| Formula | Symmetry | Functional | Result |
|---|---|---|---|
| ZnAgF₆ | #163 | r²SCAN | volume of the conventional unit cell (Z = 2) 199.2 Å³ |
| Pb₄Ni₃Pt₂ | #156 | HSE | unit cell volume (Z = 1) 169.4 Å³ |
| Y₃O₄At | #123 | PET-MAD-S 1.6 (machine-learned potential) | unit cell volume (Z = 1) 146.8 Å³ |
| Zn16Sn8O31Se | Cm | r2SCANh | unit cell volume (Z = 2) 1318 Å³; volume per atom 11.77 Å³ |
| SiGe₅N₈ | #6 | PET-OMAD-S (machine-learned potential) | conventional cell volume 168.5 Å³; number of formula units Z 1 |
| C₂H₂N₂S₂ | #61 | r2SCAN+D3(BJ) | volume of the conventional unit cell (Z = 8) 898.9 Å³ |
| InCuSr₂O₃S | #129 | HSE | unit cell volume 260.3 Å³; number of formula units Z 2 |
| MgCa₂Sr₂ | #139 | r²SCAN | cell volume (Z = 2) 433.6 Å³ |
| CrReB₂ | #38 | HSE | unit cell volume (8 atoms) 71.98 Å³ |
| AgPt3AlGa | Pmc21 | GGA-PBEsol | unit cell volume (12 atoms) 178.8 Å³ |
| Hg2Cd3S2Te3 | Imm2 | HISS | volume of the unit cell (20 atoms) 612.1 Å³ |
| AlInN₂ | #156 | PET-OMat-S (machine-learned potential) | unit cell volume 53.00 Å³; number of formula units Z 1; volume per atom 13.25 Å³ |